Calculated properties

- Ta-Mg-Hf-O glass (cation ratio Ta:Mg:Hf = 54:37:9): r2SCAN+rVV10 (remark: a learned potential made the glass) ion-clamped dielectric constant 3.94, static relative permittivity 18.3
- ordered CrSI0.5Br0.5 (Pmm2): r2SCAN+rVV10 average vibrational frequency of the chromium atoms 231 1/cm, average vibrational frequency of the sulfur atoms 277 1/cm, average vibrational frequency of the iodine atoms 91 1/cm, average vibrational frequency of the bromine atoms 116 1/cm
- Ce1 Mg2 Rh3 (P-3m1): r²SCAN Drude plasma energy ħΩ_p 3.87 eV, root-mean-square Fermi velocity 5.49 ×10⁵ m/s, resistivity–mean free path product (ρλ) 18.4 ×10⁻¹⁶ Ω m², smallest principal plasma frequency 3.82 eV, max. plasma freq. 3.95 eV, resistivity × MFP along the best axis 17.5 ×10⁻¹⁶ Ω m²
- Ac1 Ba2 F8 Tl1 (I-4m2): r²SCAN electron occupation of the 6d subshell per actinium atom 0.9, barycentre of the filled part of the Ac 6d band referenced to the valence band edge E_v -3.16 eV, electron occupation of the 5f subshell per actinium atom 0.4, barycentre of the filled part of the Ac 5f band referenced to the valence band edge E_v -2.64 eV, electron occupation of the 2p subshell per fluorine atom 5.7, barycentre of the filled part of the F 2p band referenced to the valence band edge E_v -2.48 eV
- Ga2 Mg1 Se4 (I-4), (102) slab: r2SCAN+rVV10 γ_surf 0.67 J/m2
- Cs2MgSnSe2S2 (P-421m): r2SCAN+rVV10 average volume per atom 30.9 Å3/atom
- Ag1 Br5 Cl1 Na2 Tl1 (P1): r2SCAN+SOC calculated electronic band gap 0.74 eV
- C10H10F4N3NbO (Cc): r2SCAN+rVV10 bulk-to-shear modulus ratio 2.29, longitudinal speed of sound 3.90 km/s, shear-wave speed c_s 2.05 km/s, mean sound speed 2.29 km/s, θ_D 319 K, lower limit of lattice thermal conductivity 0.98 W/mK
- Fe3Si (Pm-3m): r²SCAN real part of the relative permittivity at 633 nm -5.7, imaginary part of the dielectric function at 633 nm 32
- Fe2V3P6O24Te (P1): r2SCAN+U convex hull distance ΔE_hull 49 meV/atom, density 3.60 g/cm³, energy of formation including the spin-orbit interaction -2.280 eV atom⁻¹
- monoclinic InNbO4, Cl on the O site (Cl_O), 4g site at (0.24, 0.12, 0.6): r2SCAN with HSE06 band edges ε(0/+1) − E_v 3.91 eV
- F1 Ge3 Sr5 (I4/mcm): r²SCAN DOS at the Fermi level 0.44 per eV per atom